According to GGA-PBEsol, MgMn2NAs in Cmcm, no. 63 has a lowest optical phonon at the zone centre (negative if imaginary) of 133.6 cm⁻¹. According to PET-OMat-S (machine-learned potential), CrNi3Zn2 in P4/mmm, no. 123 (on the lattice of MoNi3Zn2) has a lowest optical phonon at the zone centre (negative if imaginary) of 91.51 cm⁻¹. At the r²SCAN level, TiMoGe2Si2 in Amm2 (+1% uniaxial strain along [001]) shows a lowest optical phonon at the zone centre (negative if imaginary) of 136.7 cm⁻¹. According to GGA-PBEsol, AgInSiTe4 in I-4, no. 82 has a lowest optical phonon at the zone centre (negative if imaginary) of 43.18 cm⁻¹.